* (100) gallium(III) sulfide surface (Imm2), 5.4 Å film: LDA valence band maximum below the vacuum level 6.30 eV
* (100) monoclinic aluminum niobate surface, 17.5 Å film: PBE valence band maximum below the vacuum level 7.59 eV
* (100) ZnBaAsF surface (P4/nmm), 6.3 Å film: PBEsol valence band maximum below the vacuum level 3.50 eV
* Sb2SSeI2 (Pmc21), two-dimensional structure, 2 layers: LDA valence band maximum below the vacuum level 5.97 eV
* α-tin monoxide (P4/nmm), two-dimensional structure, 2 layers: vdW-DF-cx valence band maximum below the vacuum level 4.38 eV; vs measured: SnO (P4/nmm): surface ionisation energy 4.65 eV (film, p-type, measured in air, photoelectron spectroscopy in air)
* BN, sheet: PW91 valence band maximum below the vacuum level 5.85 eV
* Bi2Sc2SeTe5, sheet: HSE06 (remark: doubtful) valence band maximum below the vacuum level 5.54 eV
* Pb3Sn4GeSe8, two-dimensional structure: LDA (remark: doubtful) valence band maximum below the vacuum level 4.12 eV
* Hg2ZnTe3 (mercury zinc telluride) (Imm2), (010) slab, 20.6 Å film: PBEsol valence band maximum below the vacuum level 5.00 eV
* příbramite (copper antimony diselenide), (010) slab, 8.1 Å film: PBEsol valence band maximum below the vacuum level 4.72 eV; vs measured: CuSbSe2 (Pnma): surface ionisation energy 4.88 eV (hydrazine solution-processed film)
* CsTaN2 (I-42d), (100) surface: r2SCAN+rVV10 valence band maximum below the vacuum level 3.07 eV
* Cu2NCl (C2), (100) surface, 9.5 Å film: PBEsol valence band maximum below the vacuum level 5.70 eV
* (11-20) La2SSe2 surface (P-6m2), 4.6 Å film: PBE valence band maximum below the vacuum level 4.62 eV
* ordered WS1.5Se0.5 (Pm), two-dimensional structure, 3 layers: LDA (remark: doubtful) valence band maximum below the vacuum level 5.48 eV
* ordered In0.5Ga0.5Se, two-dimensional structure: PBEsol+SOC (remark: doubtful) valence band maximum below the vacuum level 5.95 eV
* (11-20) ordered AlP0.5As0.5 surface (R3m), 5.9 Å film: r2SCAN valence band maximum below the vacuum level 5.65 eV
* BiSbSeTe2 (R3m), sheet, 3 layers: HSE06@PBE (remark: doubtful) valence band maximum below the vacuum level 4.82 eV
* Cd2HgZn2S5 (R3m), (11-20) surface, 4.0 Å film: HSE03 valence band maximum below the vacuum level 6.44 eV
* (11-20) CuPt-ordered In0.5Ga0.5Sb surface, 6.7 Å film: r2SCAN+D4 valence band maximum below the vacuum level 4.77 eV
* (10-11) hexagonal lutetium oxide surface, 8.1 Å film: PBEsol valence band maximum below the vacuum level 5.53 eV
* phosphorus, point defect Ge_P in a sheet, 1 in 32: HSE06 valence band maximum below the vacuum level 6.27 eV
* HfSnS4 (hafnium tin sulfide) (C2/m), two-dimensional structure, 1 layer: HSE06 valence band maximum below the vacuum level 7.21 eV
* (201) tantalum oxynitride surface (P213): r2SCAN valence band maximum below the vacuum level 6.40 eV
* (101) magnesium hydride surface (I41/amd): r2SCAN valence band maximum below the vacuum level 5.90 eV
* Sb2SeTe2, two-dimensional structure: HSE06@PBE (remark: doubtful) valence band maximum below the vacuum level 5.51 eV
* WMoO6 (Pm), sheet, 2 layers: PBE (remark: doubtful) valence band maximum below the vacuum level 7.57 eV
* Pb2SnO3 (lead tin oxide) (P21/m), two-dimensional structure, 1 layer: LDA valence band maximum below the vacuum level 4.51 eV
* (011) lithium cyanide surface (Pnma): r2SCAN+rVV10 valence band maximum below the vacuum level 7.39 eV
* tungsten diselenide, two-dimensional structure, two layers, turned 180°, Se over Se: PBE valence band maximum below the vacuum level 5.00 eV
* (001) lead metagermanate surface (C2/m), 20.1 Å film: PBEsol valence band maximum below the vacuum level 5.33 eV
* (110) ordered Cd0.5Zn0.5Te surface (I-42d), 11.1 Å film: PBE+D3(BJ) valence band maximum below the vacuum level 5.18 eV
* (110) lead telluride surface (Fm-3m), 9.0 Å film: RPBE valence band maximum below the vacuum level 4.36 eV; vs measured: PbTe (Fm-3m): surface ionisation energy 5 eV (photoemission threshold)